PET-MAD-S 1.6+D3(BJ) (machine-learned potential) predicts that LiYS2 (space group I41/amd) has a unit cell volume of 323.6 Å³, a number of atoms in the cell of 16 and a volume per atom of 20.23 Å³.

r2SCAN predicts that BaCa(BO3)F (space group Cm) has a unit cell volume (42 atoms) of 615.3 Å³ and a volume per atom of 14.65 Å³.

r2SCAN predicts that Mg3ZnTe4 (space group Cmmm) has a unit cell volume (16 atoms) of 415.5 Å³.

PBE predicts that BaCaTi2O6 (space group Fm-3m) has a unit cell volume of 498.5 Å³ and a number of atoms in the cell of 40.